- NpBe13 (Fm-3c): r2SCAN 6d-projected local density of states at the Fermi level per eV per neptunium atom 0.46, 5f-projected local density of states at the Fermi level per eV per neptunium atom 0.37
- YCuMo2O8 (P1, No. 1): HSE06 theoretical direct band gap 1.99 eV, theoretical energy gap including spin-orbit interaction 1.73 eV
- Ta3MnGa2C2 (P3m1, No. 156): r2SCAN net magnetization 0.31 T, DOS spin polarization at EF -25 %
- Pd3Ag2Ga (Cmmm, No. 65): r2SCAN L* 80, colour parameter a* 2, colour coordinate b* 1, chroma in the CIE L*a*b* colour space 2
- GaSnBrCl4 (C2/m): r2SCAN+rVV10 hole effective mass along the b axis 0.75 mₑ, mh* (7° from c) 1.3 mₑ, mh* (7° from a*) 3.6 mₑ
- K2SnS3 (P-1, No. 2): r2SCAN rigidity modulus 9 GPa, Young's modulus 22 GPa
- W2IrNi (P4/mmm, No. 123): PET-OMat-S (machine-learned potential) E_f -0.10 eV/atom
- MgPSe3 (R-3, No. 148), sheet, 2-layer slab: rVV10 cleavage energy Ecl 0.34 J/m^2
- Na3PuBr7 (Cm): r2SCAN+rVV10 shifted to the HSE06 gap n(589 nm) at 32° from the a axis 1.87, 589 nm refractive index for polarization 48° off the c-axis 2.05, refractive index at 589 nm for light polarized along b 2.09
- ZrTi2Rh3 (P4/mmm, No. 123): r2SCAN volume 15.7 Å^3/atom
- Bi5CuS8 (C2): r2SCAN (remark: signs depend on the cell's orientation) piezoelectric tensor component e14 -0.03 C/m², piezoelectric tensor component e16 0.34 C/m², piezoelectric tensor component e21 0.58 C/m², piezoelectric tensor component e22 3.69 C/m², piezoelectric tensor component e23 1.54 C/m², piezoelectric tensor component e25 -0.03 C/m²
- InGa5Sb6 (R3, No. 146): rMS-RPBEl E_f -0.12 eV/atom
- LuTiTaO6 (P21/c, No. 14): r2SCAN with the gap of HSE06, with independent particles k (film, λ = 193 nm) 0.99, n (film, λ = 193 nm) 2.72
- AlGeBr5 (Cc, No. 9): r2SCAN+rVV10 hole effective mass at 4° from [10−1] 0.50 mₑ, hole effective mass at 11° from [101] 1.1 mₑ, hole effective mass along the b axis 8.5 mₑ
- WRu3Si2 (P4/mmm, No. 123): r2SCAN (remark: metallic, and in good metals electrons carry most of the heat) κe at 300 K (Wiedemann–Franz, PBEsol) 47 W/m-K, Pugh ratio (K/G) 2.11, longitudinal sound velocity vL 6.56 km s⁻¹, transverse elastic wave velocity vt 3.54 km s⁻¹, average speed of sound 3.95 km s⁻¹, θD 499 K, amorphous limit of the lattice thermal conductivity 1.4 W/m-K
- HgGeTe (P3m1), electrons: r2SCAN+SOC (remark: The undoped crystal's own electrons and holes change the coefficient by 10 μV/K or more up to 10²¹ per cm³ at 300 K, up to 10²¹ at 600 K and up to 10²¹ at 900 K, and the second set's often at heavier doping and lower temperature too. Those values hang on the overlap, and on giving electrons and holes the same relaxation time. r2SCAN can close a real gap. HSE06 gives these bands no gap) thermoelectric power at 300 K and a carrier density of 1e+18 cm⁻³ -6 uV/K, thermoelectric power at 300 K and a carrier density of 1e+19 cm⁻³ -6 uV/K, thermoelectric power at 300 K and a carrier density of 1e+20 cm⁻³ -6 uV/K, thermoelectric power at 300 K and a carrier density of 1e+21 cm⁻³ -5 uV/K